CaIrSb (Pnma); DFT (r2SCAN) (remark: metallic, and in good metals electrons carry most of the heat); Pugh's ratio B/G 2.74; longitudinal wave speed c<sub>L</sub> 4.16 km s⁻¹; shear-wave speed c<sub>s</sub> 2.06 km s⁻¹; mean acoustic wave velocity 2.32 km s⁻¹; θ<sub>D</sub> 248 K; κ<sub>min</sub> 0.59 W/m·K
PtZn<sub>2</sub> (Cmcm); DFT (r2SCAN) (remark: metallic, and in good metals electrons carry most of the heat); Pugh's ratio B/G 2.86; longitudinal wave speed c<sub>L</sub> 4.34 km s⁻¹; shear-wave speed c<sub>s</sub> 2.12 km s⁻¹; mean acoustic wave velocity 2.38 km s⁻¹; θ<sub>D</sub> 293 K; κ<sub>min</sub> 0.82 W/m·K
Cu3Ag (C2/m); DFT (r2SCAN) (remark: metallic, and in good metals electrons carry most of the heat); Pugh's ratio B/G 3.48; longitudinal wave speed c<sub>L</sub> 4.53 km s⁻¹; shear-wave speed c<sub>s</sub> 2.06 km s⁻¹; mean acoustic wave velocity 2.33 km s⁻¹; θ<sub>D</sub> 295 K; κ<sub>min</sub> 0.87 W/m·K
SrPt<sub>2</sub>Sn<sub>2</sub> (P2<sub>1</sub>/m); DFT (r2SCAN) (remark: metallic, and in good metals electrons carry most of the heat); Pugh's ratio B/G 4.11; longitudinal wave speed c<sub>L</sub> 3.53 km s⁻¹; shear-wave speed c<sub>s</sub> 1.51 km s⁻¹; mean acoustic wave velocity 1.71 km s⁻¹; θ<sub>D</sub> 179 K; κ<sub>min</sub> 0.45 W/m·K
V<sub>3</sub>WCr<sub>2</sub> (P4/mmm); DFT (r2SCAN) (remark: metallic, and in good metals electrons carry most of the heat); Pugh's ratio B/G 2.34; longitudinal wave speed c<sub>L</sub> 5.26 km s⁻¹; shear-wave speed c<sub>s</sub> 2.74 km s⁻¹; mean acoustic wave velocity 3.07 km s⁻¹; θ<sub>D</sub> 385 K; κ<sub>min</sub> 1.1 W/m·K
VMnGa (I4mm); DFT (r2SCAN) (remark: metallic, and in good metals electrons carry most of the heat); Pugh's ratio B/G 1.35; longitudinal wave speed c<sub>L</sub> 5.49 km s⁻¹; shear-wave speed c<sub>s</sub> 3.35 km s⁻¹; mean acoustic wave velocity 3.70 km s⁻¹; θ<sub>D</sub> 455 K; κ<sub>min</sub> 1.2 W/m·K
MgGa<sub>5</sub>Al (P4/mmm); DFT (r2SCAN) (remark: metallic, and in good metals electrons carry most of the heat); Pugh's ratio B/G 3.37; longitudinal wave speed c<sub>L</sub> 4.06 km s⁻¹; shear-wave speed c<sub>s</sub> 1.87 km s⁻¹; mean acoustic wave velocity 2.11 km s⁻¹; θ<sub>D</sub> 238 K; κ<sub>min</sub> 0.62 W/m·K
CaSiF₆ (calcium fluosilicate) (Fm-3m); DFT (r2SCAN); Pugh's ratio B/G 2.41; longitudinal wave speed c<sub>L</sub> 6.61 km s⁻¹; shear-wave speed c<sub>s</sub> 3.42 km s⁻¹; mean acoustic wave velocity 3.83 km s⁻¹; θ<sub>D</sub> 460 K; κ<sub>min</sub> 1.2 W/m·K
MnAmOTe<sub>2</sub> (C2/m); DFT (r2SCAN) (remark: metallic, and in good metals electrons carry most of the heat); Pugh's ratio B/G 2.46; longitudinal wave speed c<sub>L</sub> 3.25 km s⁻¹; shear-wave speed c<sub>s</sub> 1.67 km s⁻¹; mean acoustic wave velocity 1.87 km s⁻¹; θ<sub>D</sub> 198 K; κ<sub>min</sub> 0.46 W/m·K
CoIr<sub>5</sub>Al<sub>6</sub> (Cmmm); DFT (r2SCAN) (remark: metallic, and in good metals electrons carry most of the heat); Pugh's ratio B/G 1.85; longitudinal wave speed c<sub>L</sub> 5.70 km s⁻¹; shear-wave speed c<sub>s</sub> 3.20 km s⁻¹; mean acoustic wave velocity 3.56 km s⁻¹; θ<sub>D</sub> 449 K; κ<sub>min</sub> 1.2 W/m·K
BiInS<sub>2</sub> (P2<sub>1</sub>/m); r2SCAN+rVV10; Pugh's ratio B/G 3.00; longitudinal wave speed c<sub>L</sub> 3.35 km s⁻¹; shear-wave speed c<sub>s</sub> 1.61 km s⁻¹; mean acoustic wave velocity 1.81 km s⁻¹; θ<sub>D</sub> 181 K; κ<sub>min</sub> 0.41 W/m·K
C<sub>4</sub>H<sub>6</sub>O<sub>7</sub>Sr (P2<sub>1</sub>); r2SCAN+rVV10; Pugh's ratio B/G 1.53; longitudinal wave speed c<sub>L</sub> 4.69 km s⁻¹; shear-wave speed c<sub>s</sub> 2.77 km s⁻¹; mean acoustic wave velocity 3.07 km s⁻¹; θ<sub>D</sub> 427 K; κ<sub>min</sub> 1.2 W/m·K